At the r2SCAN meta-GGA level, Rh2ZrAl (I4/mmm, #139) shows a reflectance at 450 nm of 39 %, a reflectance at 550 nm of 45 %, a reflectance at 633 nm of 48 % and a reflectance at 650 nm of 50 %. At the HSE06 hybrid DFT level, CsSn3Br7 (C2/m, #12) shows a calculated bandgap energy of 2.52 eV. At the r2SCAN meta-GGA level, MgAg6Zn8 (R-3, #148) shows a shortest Zn–Zn bond length of 2.54 Å, a nearest-neighbour Ag–Zn distance of 2.56 Å and a nearest-neighbour Mg–Ag distance of 2.80 Å. At the r2SCAN meta-GGA level, the Se 3d core level of Sc2SeS2 (Immm) (reference: 2H-NbSe2, in space group 194) shows a binding energy relative to the valence band maximum of 52.65 eV, a shift in binding energy of -0.45 eV, an initial-state shift of -1.12 eV and a screening correction to the initial-state core-level shift of 0.67 eV. At the rVV10 level, a freestanding sheet of MoSeTe (Pnnm, #58) (1L) shows a cleavage energy Ecl of 0.46 J/m². At the AM05 level, Ga2B2As3Sb (P3m1, #156) shows a cell volume per atom of 19.1 Å^3/atom. According to r2SCAN meta-GGA, Hf6PdTe2 (P-62m) has a calculated bandgap energy of 0.00 eV. According to DFT (PBEsol), the neutral Pd vacancy (V_{Pd}) in Sc2PdZn5 (P21/m, #11) (32-atom supercell, elemental reference states) has a ΔEf of 1.79 eV. According to HSE06 hybrid DFT, Rh2Sn3S3 (R-3, #148) has a calculated smallest valence-to-conduction band separation at the same k-point of 1.10 eV. According to r²SCAN+rVV10, Sr4SnBiO (Cmcm, #63) has a nearest-neighbour Sr–O distance of 2.51 Å, a nearest-neighbour Sr–Bi distance of 3.39 Å and a nearest-neighbour Sr–Sn distance of 3.40 Å. At the r2SCAN meta-GGA level, B31 RhGe shows a Rh 4d PDOS per atom integrated over occupied states of 8.4, a Rh 4d-band center vs. EF (occupied states) of -2.71 eV, a Ge 4s PDOS per atom integrated over occupied states of 1.4, a Ge 4s-band center vs. EF (occupied states) of -8.99 eV, a Ge 4p PDOS per atom integrated over occupied states of 2.6 and a Ge 4p-band center vs. EF (occupied states) of -3.74 eV. According to r2SCAN meta-GGA, LaMgPtAl (Cmc21, #36) has a calculated bandgap energy of 0.00 eV.